With RPA@r²SCAN, we obtain for LaZrP2 in R-3m a formation enthalpy of -1.55 eV per atom.

Calculations on a Ni-for-Cu substitution (Ni$_{\mathrm{Cu}}$) in Cu$_{2}$ZnSiTeSe$_{3}$ in Cm, #8 with r²SCAN, against HSE06's band edges yield a depth of the donor charge transition level from the CBM of 0.92 eV, a trap depth of the deepest defect level, relative to the nearest band edge of 0.41 eV, an acceptor level above the VBM of 1.31 eV, a classical barrier for nonradiative carrier capture of 1.40 eV and an acceptor-related emission peak energy of 0.81 eV.

With LDA+U, we obtain for BaAl$_{2}$Ti$_{2}$O$_{8}$ in P$\bar{3}$, #147 (remark: doubtful) a directionally averaged hole effective mass (harmonic mean) of 3.862 m₀.

Calculations on BeZn4Se5 in I-4 (on the lattice of BeCd4Se5) with hybrid DFT (HSE06) yield a calculated E$_{g}$^dir of 1.972 eV and a directionally averaged hole effective mass (harmonic mean) of 0.304 m₀.

With DD-RSH-CAM, we obtain for LuInB$_{2}$O$_{6}$ in R$\bar{3}$, #148 a calculated E$_{g}$^dir of 8.120 eV.

Calculations on Pd$_{2}$CoAu in P4/mmm, #123 with EAM (force field) (remark: without LO-TO splitting) yield a highest-frequency Γ mode without LO–TO splitting of 237 cm⁻¹.

Calculations on Ba2TeF2 in I4/mmm (at 600 K) with r²SCAN+rVV10 yield a phononic part of the thermal conductivity of 1.9 W m⁻¹ K⁻¹, an isotopically pure lattice thermal conductivity of 1.9 W m⁻¹ K⁻¹, a κ$_{L}$ at 100 nm grain size of 1.5 W m⁻¹ K⁻¹, a lattice contribution to the thermal diffusivity of 1.2 mm²/s, an isochoric volumetric heat capacity of 1.55 MJ/(m³ K) and a heat-capacity-weighted mean anharmonic linewidth relative to frequency (%) of 4.1.

Calculations on RuCu3Ni2 in P3m1 with DFT-PBEsol yield a compression modulus of 209 GPa.

Calculations on monoclinic MnO4W in P2/c, No. 13 (start: HSE06) with DFT (HSE06) yield a bandgap of the HSE06 calculation used as input to G0W0 of 3.34 eV.

Calculations on Ag$_{2}$MgSnSe$_{4}$ in P$\bar{4}$2m, #111 with AFQMC on cohesion (with the RPA's size correction) yield a cohesive energy from auxiliary-field quantum Monte Carlo of 3.219 eV per atom and a ratio of the correlation contribution to the total cohesive energy of 44 %.

With DFT (r2SCAN), we obtain for CaSc$_{2}$S$_{4}$ in Cmcm, #63 a ν of the strongest IR band of 225 cm⁻¹, an absolute infrared intensity of the most intense band of 1435 km/mol, a ΣI_IR of 5395 km/mol and a highest LO frequency of the IR-active modes of 407 cm⁻¹.

With r²SCAN+rVV10, we obtain for Na$_{2}$HgZrSe$_{4}$ in P2/m, #10 a closest Zr–Se contact distance of 2.71 Å, a closest Hg–Se contact distance of 2.75 Å and a closest Na–Se contact distance of 2.87 Å.

Calculations on TlPuO in P4/nmm with DFT (r2SCAN) yield a g(E$_{F}$) of 0.87 per eV per atom.

Calculations on ScHfC in Pmmn, #59 with DFT (r2SCAN) yield an absolute value of eQV_zz/h at the hafnium nucleus of 2041 MHz, a Hf NQR frequency ν$_{NQR}$ (highest line) of 437 MHz, an electric field gradient V$_{zz}$ at C of 0.50 ×10²¹ V/m² and an electric field gradient asymmetry η at the carbon nucleus of 0.73.

Calculations on Cu$_{2}$InAlSe$_{4}$ in I$\bar{4}$, #82 with r²SCAN with spin–orbit coupling (remark: The undoped crystal's own electrons and holes change the coefficient by 10 μV/K or more up to 10¹⁸ per cm³ at 600 K and up to 10¹⁹ at 900 K, and the second set's often at heavier doping and lower temperature too. Those values, of which some even have their sign reversed, hang on the gap, and on giving electrons and holes the same relaxation time. r2SCAN usually makes a gap too narrow. HSE06 gives these bands a gap of 1.42 eV) yield a Seebeck coefficient α at 600 K without doping of -425 μV K⁻¹ and a Seebeck coefficient α at 900 K without doping of -275 μV K⁻¹.

Calculations on NiAuGa$_{4}$ in P4/mmm, #123 with DFT (r2SCAN) yield a wavelength of the reflectance dip of 520 nm and a minimum reflectance of the dip of 51 %.

Calculations on Mg$_{6}$RhCu$_{5}$ in Cmmm, #65 with DFT (r2SCAN) yield an absorption cross section per unit volume of a small sphere in water from 400 to 700 nm of 18 μm²/μm³ and an absorption cross section per unit volume of a small sphere in water from 700 to 1350 nm of 2.8 μm²/μm³.

Calculations on ScPdNiGa in F$\bar{4}$3m, #216 with hybrid DFT (HSE06) yield a near-Fermi-level density of states (DOS, window half-width ≈ 0.2 eV) of 0.411 states/eV per atom and a mean Fermi velocity ⟨v$_{F}$⟩ of 7.277 10⁵ m/s.

Calculations on SrSc2O4 in Pnma with DFT (r2SCAN) yield a ν of the strongest IR band of 292 cm⁻¹, an absolute infrared intensity of the most intense band of 2357 km/mol, a ΣI_IR of 6837 km/mol and a highest LO frequency of the IR-active modes of 668 cm⁻¹.

With DFT (r2SCAN), we obtain for LaPtGa$_{2}$ in Cmmm, #65 a longest center-to-vertex distance in the Pt coordination polyhedron of 2.881 Å.

With r²SCAN+D3, we obtain for amorphous As32Ge18Se50 (remark: a learned potential made the glass) a formation energy of -0.070 eV per atom.

Calculations on Bi$_{2}$SnS$_{4}$ in Pnma, #62 with DFT (r2SCAN) yield a density ρ of 5.98 g/cc, a decomposition energy (negative if stable) of 28 meV per atom and a cohesive energy E$_{c}$ of 3.20 eV per atom.

With hybrid DFT (HSE06), we obtain for CsK$_{2}$Au$_{3}$As$_{2}$ in R$\bar{3}$m, #166 a calculated bandgap of 1.47 eV.

With DFT (LDA), we obtain for ScCoC$_{2}$ in Amm2, #38 a near-Fermi-level density of states (DOS, window half-width ≈ 0.4 eV) of 0.438 states/eV per atom.